Calculated properties

Calculations on hexagonal CdSe (+0.5% equibiaxial strain in (10-10)) with hybrid DFT (HSE06) yield a theoretical smallest direct gap of 1.538 eV. In experiments on unstrained CdSe (P63mc), the band gap is 1.7 eV (300 K).